Calculated properties

1. Cs3Er2YS6 (C2/m): r2SCAN+rVV10 VB1–VB2 splitting 0.00 eV
2. Mg<sub>3</sub>CrN<sub>4</sub> (Pmn2<sub>1</sub>, no. 31): DFT-r2SCAN VB1–VB2 splitting 0.08 eV
3. Mg<sub>3</sub>P<sub>2</sub> (Ia-3, no. 206): DFT-r2SCAN VB1–VB2 splitting 0.00 eV
4. PbUTe<sub>2</sub>O<sub>8</sub> (P2<sub>1</sub>/c, no. 14): r2SCAN+rVV10 VB1–VB2 splitting 0.00 eV